anatase titanium dioxide in I4$_{1}$/amd, no. 141, (Mg$_{\mathrm{Ti}}$–F$_{\mathrm{O}}$) defect complex / DFT-HSE06 (remark: shallow levels aren't counted) / lower limit of the stable charge-state range: -1 e
ordered Hf$_{0.5}$Zr$_{0.5}$O$_{2}$ in Pc, no. 7, (Al$_{\mathrm{Zr}}$–Al$_{\mathrm{Hf}}$) defect complex, an ordered alloy / DFT-HSE06 (remark: shallow levels aren't counted) / lower limit of the stable charge-state range: -2 e